SrTlCs₂Br₅ in Pmc2₁ | r2SCAN | heat of formation: -1.91 eV/atom